Calculated properties

CuNi9O10 (space group P-1); GW (G0W0 from r2SCAN); abs(E$_{VBM}$↑ − E$_{VBM}$↓) 0.63 eV; absolute energy difference between the majority- and minority-spin CBMs 1.22 eV; Z factor at the valence band edge 0.65; Z factor at the conduction band edge 0.62
Fe3O4 (space group Imma); GW (G0W0 from HSE06); abs(E$_{VBM}$↑ − E$_{VBM}$↓) 1.85 eV; absolute energy difference between the majority- and minority-spin CBMs 0.98 eV; Z factor at the valence band edge 0.64; Z factor at the conduction band edge 0.70